diniobium carbide (space group #164), -3.6% uniaxial strain along [0001] by GGA-PBEsol => mean atomic volume 13 Å³/atom
Zn5Au7Y (space group #44) by r²SCAN => average interband dielectric loss factor ε″ over the 800–2500 nm band 64
ZnV4(PO4)6 (space group P-1) by r²SCAN+U => occupation n_2p per O atom 5.0, centroid of the occupied O 2p PDOS (E_VBM = 0) -3.86 eV
NiAs-type magnesium telluride, hydrogen interstitial by r²SCAN (remark: may include the filling of a band) => binding energy (BE) of one additional H atom -2.04 eV